EAM (force field) run on intermetallic Mg₂NiCu in Fm3̄m finished: elastic stiffness constant C11 = 74.62 GPa, elastic stiffness constant C12 = 82.81 GPa, elastic stiffness constant C44 = 50.45 GPa
MACE-MPA-0 (machine-learned potential) run on LiAgS in F-43m (remark: doubtful: the cell is unstable against strain in DFT) finished: elastic stiffness constant C11 = 35.17 GPa, elastic stiffness constant C12 = 55.94 GPa, elastic stiffness constant C44 = -21.97 GPa